BaH2 [Pnma, no. 62] by PET-OMAD-S (machine-learned potential) -> volume of the conventional unit cell (12 atoms) 212.0 Å³
K2Cu3US5 [Cmcm] by r²SCAN -> unit cell volume (Z = 4) 967.6 Å³
tetragonal ClLaO by PBE -> volume of the conventional unit cell (Z = 2) 119.1 Å³
NbP2Pd2 [P-3m1, no. 164] by r2SCAN+rVV10 -> unit cell volume 78.14 Å³, number of formula units Z 1
La2O2BrI [P4mm] by PET-OMat-S+D3(BJ) (machine-learned potential) -> unit-cell volume 141.0 Å³, number of atoms in the cell 6
Mo2Nb2TaW4 [C2/m, no. 12] by PBEsol -> unit-cell volume (Z = 2) 290.2 Å³
LaIn3 [Pm-3m] by WC -> conventional cell volume (Z = 1) 105.3 Å³
CdGaPd6 [P-6m2, no. 187] by r2SCAN-L -> volume of the unit cell 125.5 Å³, number of formula units Z 1
Cd3PbSTe3 [P3m1] by PET-OMat-S+D3(BJ) (machine-learned potential) -> unit cell volume (8 atoms) 276.7 Å³
Ge4Hf3Ni4 [Immm, no. 71] by PBE -> unit-cell volume (22 atoms) 329.1 Å³, volume per atom 14.96 Å³
CaPb2SnTe4 [P4/mmm, no. 123] by LDA -> cell volume (Z = 1) 251.7 Å³
InGa3Al2P6 [P3m1] by MACE-MPA-0 (machine-learned potential) -> conventional cell volume (12 atoms) 261.2 Å³, volume per atom 21.77 Å³
Ba2Pt [P-3m1, no. 164] by r²SCAN -> cell volume 138.4 Å³, number of atoms in the cell 3
Sr4Hf3O10 [I4/mmm] by r²SCAN -> unit-cell volume 492.3 Å³, number of atoms in the cell 34
Pb2MgSSe2 [Imm2] by WC -> unit cell volume (12 atoms) 305.0 Å³
Al3BP3As [Pmm2] by r²SCAN -> volume of the unit cell (Z = 1) 149.1 Å³